## Co2Ag2As (space group Cccm)
DFT (PBE) results
total spin moment: 0.00 μB/formula unit

## NbIBr3 (space group C2/m)
DFT (r2SCAN) results
magnetic moment: 0.00 μB/formula unit

## Sn(PO4)(OH)·H2O (space group P2_1/c)
DFT (r2SCAN) results
magnetic moment: 0.00 μB per formula unit

## NaMnF4 (space group I-42m)
r²SCAN+U+rVV10 results
net magnetic moment: 0.00 μB per formula unit

## Fe6Ga2B (space group P-62m)
DFT (PBEsol) results
net magnetic moment: 12.41 μB/formula unit

## Ba2CrOsO6 (space group P-6m2)
DFT (r2SCAN) results
magnetic moment: 0.00 μB per formula unit

## SrTe2O7 (space group Imma)
DFT (r2SCAN) results
net moment: 0.00 μB/formula unit

## Ag2HgSnTe4 (space group I-4)
r²SCAN+rVV10 results
total magnetic moment: 0.00 μB/formula unit

## GdB3O6 (space group Cc)
DFT (r2SCAN) results
net moment: 0.00 μB per formula unit

## Er6Mn5O18 (space group P2_1/c)
r²SCAN+U results
remark: 4f moments left out; the magnetic order is undecided
net moment per formula unit: 17.00 μB

## RbAgZnBr4 (space group I-4)
DFT (r2SCAN) results
magnetic moment: 0.00 μB per formula unit

## Cs6K6Ge8Ta6Si4O45 (space group C2)
DFT (r2SCAN) results
total spin moment: 0.00 μB per formula unit